Simulation summary

At the r2SCAN+rVV10 level, barium bismuth fluoride (Ba5Bi3F) [I4/mcm, tetragonal] (remark: without LO-TO splitting) shows a highest-frequency Γ mode without LO–TO splitting of 236 1/cm.

According to DFT-HSE06, CHLiO2 [C2/c] has a calculated Eg^dir of 6.91 eV and a calculated E_gap with SO coupling of 6.88 eV.

At the DFT-r2SCAN level, the La-Pd-Ag compound La5PdAg2 [Pbam, orthorhombic] shows a bulk resistivity times mean free path along the axis where the product is largest of 33.5 ×10⁻¹⁶ Ω m².

At the DFT-r2SCAN level, yttrium silver zirconium sulfide (YAgZrS4) [Imma, orthorhombic] shows an electron effective mass along b of 0.35 m_0, an electron effective mass along the a axis of 0.38 m_0 and a conduction-band effective mass along c of 0.78 m_0.

At the a dielectric-dependent hybrid+SOC level, the BaTiO3/SrSnO3 heterojunction, strained to PrScO3 (001) shows a ΔEv (BaTiO3 relative to SrSnO3) of 1.001 eV, a calculated band gap Eg of BaTiO3 of 3.127 eV and a calculated band gap Eg of SrSnO3 of 4.331 eV.

According to DFT-r2SCAN, the La-Ni-Zn compound La2Ni2Zn [Cmmm, orthorhombic] has an incompressibility of 62 GPa.

At the DFT-HSE06 level, the Al-Zn pair (Al_{Ga}–Zn_{Ga}) in wurtzite GaN [P63mc, hexagonal] (remark: shallow levels aren't counted) shows a highest thermodynamically stable charge state of 0 e and a most negative thermodynamically stable charge state of -1 e.

At the DFT-r2SCAN level, strontium palladium silicide (Sr3Pd4Si2) [C2/m, monoclinic] shows an elastic stiffness constant C11 of 81.3 GPa, an elastic stiffness constant C12 of 42.0 GPa, an elastic stiffness constant C13 of 43.9 GPa, an elastic stiffness constant C22 of 90.7 GPa, an elastic stiffness constant C23 of 51.4 GPa and an elastic stiffness constant C33 of 89.8 GPa.

According to r2SCAN+U shifted to the HSE06 gap, AgCr(SeO3)2 [Pna21] has a direct absorption onset at α = 1 μm⁻¹ of 4.37 eV, a calculated optical absorption onset relative to Eg of 0.50 eV, a direct absorption onset at α = 10 μm⁻¹ of 5.09 eV, a direct-transition absorption coefficient α(589 nm) of 0.00 per μm and a maximum theoretical PV efficiency for a 0.5-micrometer-thick absorber (direct absorption only) of 0.0 %.

At the r2SCAN+U+rVV10 shifted to the HSE06 gap level, ordered Zr0.5Ti0.5Br2 [Cm, monoclinic] shows a calculated optical absorption onset relative to Eg of 0.02 eV, a direct absorption onset at α = 10 μm⁻¹ of 1.12 eV, a direct-transition absorption coefficient α(589 nm) of 27 per μm and a maximum theoretical PV efficiency for a 0.5-micrometer-thick absorber (direct absorption only) of 32.0 %.

At the r2SCAN+SOC level, a neutral Ca vacancy (V_{Ca}) (site 3 of 6) in Sr-Ca-Zn compound SrCa3Zn [Cm, monoclinic] (30-atom supercell, elemental reference states) (remark: doubtful: it includes the strain energy of another functional's geometry) shows a defect formation energy of 1.06 eV.

According to r2SCAN+rVV10, CaBi2O4 [C2/m] (at 600 K) has a phonon frequency below which 50% of the heat is carried of 51 1/cm and a phonon frequency below which 90% of the heat is carried of 256 1/cm.

At the DFT-r2SCAN level, titanium tungsten carbide (Ti4WC5) [R-3m, rhombohedral] shows a real part of the dielectric function at 633 nm of 6.6 and an imaginary part of the dielectric constant at a wavelength of 633 nm of 12.

According to DFT-r2SCAN, magnesium silicide (Mg5Si3) [I4/mcm, tetragonal] has an imaginary part of the interband dielectric function at 0.5 eV of 36, an imaginary part of the interband dielectric function at 0.75 eV of 34, an imaginary part of the interband dielectric function at 1 eV of 17, an imaginary part of the interband dielectric function at 1.25 eV of 15, an imaginary part of the interband dielectric function at 1.5 eV of 20 and an imaginary part of the interband dielectric function at 2 eV of 29.

According to r2SCAN+U, cobalt tin fluoride (CoSnF6) [R-3, rhombohedral] has a heat capacity per unit mass at constant volume and 298 K of 0.570 kJ/(kg K).

At the DFT-r2SCAN level, MgZrPd2Ga2 [P-3m1] shows a shortest Pd–Ga distance of 2.53 Å, a shortest Mg–Pd distance of 2.93 Å and a shortest Zr–Ga distance of 2.95 Å.

According to DFT-r2SCAN, the Y-Zn-Ga compound Y3Zn8Ga3 [Immm, orthorhombic] has a rigidity modulus of 55.8 GPa, a tensile modulus of 137 GPa, a Poisson coefficient of 0.23, a theoretical density of 6.67 g cm⁻³, a hydrostatic bulk modulus of 83.7 GPa and a universal anisotropy index (5G_V/GR + KV/KR − 6) of 0.19.

At the r2SCAN+rVV10 level, BiSc3Te2 [I4/mmm] shows a bulk resistivity times mean free path along the axis where the product is largest of 15.1 ×10⁻¹⁶ Ω m².

At the DFT-r2SCAN level, the Ca-Mg-In compound CaMgIn [P-62m, hexagonal] (remark: metallic, and in good metals electrons carry most of the heat) shows a bulk/shear modulus ratio of 1.31, a P-wave velocity VP of 4.61 km/s, a shear wave velocity of 2.84 km/s, a Debye sound velocity vD of 3.13 km/s, a Debye temperature θD of 311 K and a κph,min of 0.64 W/m-K.

At the r2SCAN+rVV10 level, the 119Sn Mössbauer spectrum of La6Sn2ON [Fm-3m, cubic] shows a Sn Mössbauer shift δ (w.r.t. CaSnO3 or SnO2) of 1.76 mm/s and a tin quadrupole splitting Δ of 0.00 mm/s.

At the DFT-r2SCAN level, the (100) surface of TiAuIn [F-43m] (ending in half a plane of Au over TiIn, from the bulk band edges) shows an E_vac − E_CBM of 4.10 eV.

At the r2SCAN+rVV10 level, Y2Ag2USe6 [P-1] shows an E above hull of 36 meV atom⁻¹, an atomisation energy per atom of 4.80 eV/atom, a theoretical density of 6.26 g cm⁻³ and a formation energy with SOC of -1.416 eV/atom.

According to DFT-r2SCAN, yttrium ruthenium iridium phosphide (Y2RuIr3P4) [P-4m2, tetragonal] has an Y 4d orbital occupancy per atom of 2.2, a band center ε_4d − EF of occupied Y states of -3.24 eV, a Ru 4d orbital occupancy per atom of 7.3, a band center ε_4d − EF of occupied Ru states of -2.92 eV, an Ir 5d orbital occupancy per atom of 7.8 and a band center ε_5d − EF of occupied Ir states of -4.03 eV.

According to DFT-r2SCAN, the La-Ru compound La2Ru [P42/mnm, tetragonal] has a formation energy from the elements of -0.28 eV/atom.

At the DFT-r2SCAN level, NaLi2Cl3 [I4/mmm] shows a zz component of the Na electric-field-gradient tensor in its principal axis system of 0.28 ×10²¹ V/m², an asymmetry parameter η of the Na EFG tensor of 0.00, a size of the Na NMR quadrupolar coupling CQ of 0.713 MHz, a highest ν_NQR(Na) of 0.357 MHz, a zz component of the Li electric-field-gradient tensor in its principal axis system of -0.03 ×10²¹ V/m² and an asymmetry parameter η of the Li EFG tensor of 0.00.

According to DFT-HSE06, MgIn10Se8S8 [R-3m, rhombohedral] has a calculated E_gap of 1.00 eV.

At the DFT-PBEsol level, a neutral Al-on-Ag antisite in Mg3Ag2Al7 [R-3m] (48-atom cell) shows a density of states within about 0.4 eV of the Fermi energy of 0.356 states/eV per atom.

At the r2SCAN and r2SCAN+rVV10 level, Ag2MgSiTe4 [I-42m] (remark: signs depend on the cell's orientation) shows a lattice contribution to the linear electro-optic coefficient r63 of -0.09 pm/V and a lattice contribution to the linear electro-optic coefficient r41 of 0.01 pm/V.

According to PBEsol+DMFT, Hf4VS8Te2 [P3m1, trigonal] has a maximum long-time d-shell magnetic moment in the paramagnetic phase of 1.509 μB, an instantaneous d-shell moment (maximum over sites) of 2.254 μB and a quasiparticle mass renormalisation of 2.655.

According to r2SCAN and PBEsol+U, chromium titanium vanadium selenide (CrTiVSe4) [Cm, monoclinic] (remark: signs depend on the cell's orientation) has a piezoelectric coefficient d31 of 0.2 pC/N, a piezoelectric coefficient d32 of 2.2 pC/N, a piezoelectric coefficient d33 of -0.8 pC/N and a piezoelectric coefficient d35 of 0.8 pC/N.

At the DFT-r2SCAN level, the Mg-Zr-Mo compound MgZr2Mo [P4/mmm, tetragonal] shows an elastic stiffness constant C11 of 182 GPa, an elastic stiffness constant C12 of 77.0 GPa, an elastic stiffness constant C13 of 63.8 GPa, an elastic stiffness constant C33 of 81.3 GPa, an elastic stiffness constant C44 of 16.4 GPa and an elastic stiffness constant C66 of 42.6 GPa.

At the r2SCAN+U level, bismuth cobalt gallium oxide (Bi2CoGaO6) [Cm, monoclinic] shows a mean atoms-in-molecules (AIM) basin volume for Bi of 18.7 Å³, a mean atoms-in-molecules (AIM) basin volume for Co of 8.8 Å³, a mean atoms-in-molecules (AIM) basin volume for Ga of 8.0 Å³ and a mean atoms-in-molecules (AIM) basin volume for O of 12.9 Å³.